Calculations on F$_{\mathrm{S}}$ in Li4 P2 S6 (P$\bar{3}$m1, no. 164) (site 6i at 0.44 0.56 0.75) with r2SCAN with HSE06 band edges (remark: further charges may be stable) yield a (+/−) defect level above the top of the valence band of 1.61 eV and a (+/−) defect level below the bottom of the conduction band of 2.11 eV. Calculations on Si$_{\mathrm{Ga}}$ in Al1 Ga1 Sb2 (R3m, no. 160) with hybrid DFT (HSE06) yield a (+/0) defect level above the top of the valence band of 1.05 eV and a (+/0) defect level below the bottom of the conduction band of 0.00 eV.